First-principles data

[r²SCAN] hexagonal BaZnBO₃F [No. 174]: net magnetic moment = 0.00 μB/formula unit
[r²SCAN+rVV10] orthorhombic CuSbSe [No. 60]: net magnetic moment = 0.00 μB/formula unit
[r²SCAN] cubic FeTl₂KF₆ [No. 225] (remark: another spin order may be lower): net magnetic moment = 5.0 μB/formula unit
[PBEsol] orthorhombic Rh₅Cr [No. 65]: net magnetic moment = 0.72 μB/formula unit
[PBE+D3] C14 ScMn2 [P63/mmc] (remark: in its own antiferromagnetic order): net magnetic moment = 0.00 μB/formula unit
[HSE06] tetragonal SnZn₂SiAs₄ [No. 82]: net magnetic moment = 0.00 μB/formula unit
[r²SCAN+rVV10] BaAgTeCl [P4/nmm]: net magnetic moment = 0.00 μB/formula unit
[r²SCAN+rVV10] C30H14CuF8O4 [P-1]: net magnetic moment = 1.00 μB/formula unit
[LDA] orthorhombic Al₆Co₂RhCu₃ [No. 65] (remark: doubtful): net magnetic moment = 0.00 μB/formula unit